Simulation summary

With DFT (r2SCAN), we obtain for GdYAgIn (F-43m) a volume of the unit cell (16 atoms) of 412.2 Å³ and a volume per atom of 25.76 Å³. With DFT (PBEsol), we obtain for tetragonal Hg4Ag5 (I4/mmm) a volume of the conventional unit cell (Z = 2) of 335.8 Å³ and a volume per atom of 18.65 Å³. With DFT (PBE), we obtain for rhombohedral Zn2HfGeO6 (R3) a volume of the conventional unit cell (hexagonal axes) of 325.9 Å³ and a number of atoms in the cell of 30. Calculations on rhombohedral Na3Er2Cl9 (R32) with DFT (r2SCAN) yield a volume of the unit cell (hexagonal axes) of 2293 Å³ and a number of formula units Z of 6. Calculations on cubic MgO (Pm-3n) with DFT (r2SCAN) yield a volume of the conventional unit cell of 173.3 Å³, a number of formula units Z of 6 and a volume per atom of 14.44 Å³. Calculations on hexagonal RbTaS2 (P6_3/mmc) with r2SCAN+rVV10 yield a unit cell volume (8 atoms) of 164.6 Å³. With r2SCAN+U, we obtain for Ca2MnTiO5 (Ima2) a cell volume of 457.6 Å³ and a number of atoms in the cell of 36. With MACE-MPA-0 (machine-learned potential), we obtain for trigonal SnO2 (P3_221) a unit cell volume (9 atoms) of 174.2 Å³. With HSEsol, we obtain for monoclinic Rb2CuAuBr6 (C2/m) a cell volume V (Z = 2) of 633.8 Å³. Calculations on rhombohedral LiAlTe2 (R-3m) with SevenNet-l3i5 (machine-learned potential) yield a unit cell volume (hexagonal axes) of 299.1 Å³ and a number of atoms in the cell of 12. Calculations on tetragonal Ag2IBr (P4/mmm) with PET-OMat-S (machine-learned potential) yield a cell volume of 108.2 Å³, a number of formula units Z of 1 and a volume per atom of 27.05 Å³. With DFT (PBEsol), we obtain for orthorhombic CsRb2KH4 (Cmmm) a volume of the conventional unit cell of 417.3 Å³ and a number of atoms in the cell of 16.